crystal & space group & theory & result \\
\hline
In$_4$Te$_3$ (010)/YF$_3$ (010) heterostructure & - & r2SCAN+rVV10 with HSE06 band edges & ΔE$_v$ (In$_4$Te$_3$ relative to YF$_3$) 6.33 eV; ΔE$_c$ (In$_4$Te$_3$ relative to YF$_3$) -3.52 eV \\
AlCs$_3$O$_3$ & P2$_1$/c, monoclinic & r2SCAN & bulk elastic modulus 25 GPa \\
SnTe$_2$Se$_6$ & C2/m, monoclinic & r2SCAN+rVV10 & energy above hull (E$_{hull}$) 14 meV/atom; cohesive energy (E$_{coh}$) 2.89 eV/atom; ρ 5.72 g cm⁻³; formation energy with SOC -0.134 eV/atom \\
AlGaN$_2$ & P3m1, trigonal & r2SCAN & second-order elastic constant C$_{11}$ 385 GPa; second-order elastic constant C$_{12}$ 136 GPa; second-order elastic constant C$_{13}$ 98.9 GPa; second-order elastic constant C$_{33}$ 405 GPa; second-order elastic constant C$_{44}$ 106 GPa; second-order elastic constant C$_{14}$ -2.0 GPa \\
MoS & Pm, monoclinic & r2SCAN+rVV10 & formation energy per atom -0.7 eV/atom \\
AlIr$_2$YB & Cmcm, orthorhombic & r2SCAN & density of electronic states at ε$_F$ 0.40 per eV per atom \\
SrNiGeZn$_2$ & Cmcm, orthorhombic & PBEsol+DMFT & maximum PM-phase persistent d-shell moment 0.049 μ_B; largest instantaneous d-shell moment m$_{inst}$ 0.879 μ_B; quasiparticle mass enhancement factor m*/m$_b$ 1.109 \\
AuPt$_2$B & R3m, rhombohedral & r2SCAN & Pt 5d projected DOS at the Fermi level (states/eV per Pt atom) 0.22; Au 5d projected DOS at the Fermi level (states/eV per Au atom) 0.10; B 2p projected DOS at the Fermi level (states/eV per B atom) 0.24 \\